DFT results

compound; symmetry; case; method; remark; only stable defect charge [e]
zinc-blende AlAs; -; Te_As center; HSE; shallow levels aren't counted; 1
zinc-blende GaAs; F4̄3m, No. 216; Te_As-Se_As; HSE; shallow levels aren't counted; 2
wurtzite ZnO; -; In_Zn-In_Zn; HSE; shallow levels aren't counted; 2
CuAu-I ordered GaInAs₂; -; Sn_In-Sn_In, an ordered alloy; HSE; "Sn_In–Sn_In(+2) can rearrange into a lower defect; shallow levels aren't counted"; 2
2H-MoS₂; P6₃/mmc, No. 194; Ta_Mo center; HSE; shallow levels aren't counted; -1
zinc-blende InP; F-43m; Mg on In's site next to Sn on In's site; HSE; shallow levels aren't counted; 0